- La4Pd3Sn (Pmm2): DFT-r2SCAN interband ε2 (0.5 eV) 44, interband ε2 (0.75 eV) 37, interband ε2 (1 eV) 29, interband ε2 (1.25 eV) 25, interband ε2 (1.5 eV) 25, interband ε2 (2 eV) 15
- C16H12K2O6 (P21/c), Cl substituting for O, at (0.08, 0.66, 0.32) on a 4e lattice site: r2SCAN+rVV10 with HSE06 band edges transition level above valence band (+1/0) 2.67 eV, transition level below conduction band (+1/0) 2.03 eV, transition level above valence band (0/-1) 4.62 eV
- Ag2Al3Ba2 (C2/m): DFT-r2SCAN colour CIELAB (L*) 76, colour CIELAB (a*) 4, colour CIELAB (b*) 11, colour CIELAB (C*) 12
- C5OZr6 (C2/m): DFT-r2SCAN electron phonon coupling lambda 0.37, three lowest branches share of lambda 10 %, superconducting temperature 0.36 K, superconducting temperature anisotropic 0.35 K, superconducting temperature by McMillan's formula 0.43 K, superconducting temperature by Allen and Dynes formula 0.43 K
- OSrTeZn (P63mc), at T = 300 K: DFT-r2SCAN frequency below which heat is carried (50%) 51 cm-1, frequency below which heat is carried (90%) 122 cm-1
- CoRuS4 (P21/c): DFT-r2SCAN bulk modulus 141 GPa
- OsSc6Te2 (P-62m): DFT-r2SCAN interband ε2 (3 eV) 14, interband ε2 (5 eV) 8.1
- EuNpO4(OH)·H2O (P-1), 237Np Mössbauer effect: DFT-r2SCAN mean isomer shift against NpAl2 -60 mm/s